Crystal & Symmetry & Theory & Remark & Result \\
\hline
Mg8PtIn2 & Immm & DFT-r2SCAN & metallic, and in good metals electrons carry most of the heat & bulk over shear modulus 1.93; longitudinal sound speed 4.31 km/s; transverse sound speed 2.39 km/s; mean sound speed 2.66 km/s; Debye temperature 286 K; minimum lattice thermal conductivity 0.66 W/(m K) \\
R-3m PdCoO2(0001) on P-3m1 CaCd2P2(0001) & - & r2SCAN+rVV10 & - & shortest distance across 2.35 Å; interface dipole 1.50 eV \\
Zr$_{3}$Co$_{2}$NiAl$_{3}$ & P$\bar{6}$2m & r2SCAN + SOC & - & orbital moments (spins along a, Co) 0.043 μB \\
Rb$_{2}$LaUTe$_{4}$ & P2/m & r2SCAN+rVV10 & - & formation energy -1.50 eV per atom \\